When SiO2/Si(001), model with a dimer is calculated with r2SCAN with dielectric-dependent hybrid r2SCAN band edges (remark: the glass was annealed by switching bonds; doubtful; this method missed its lab check), the photoemission threshold is 4.33 eV.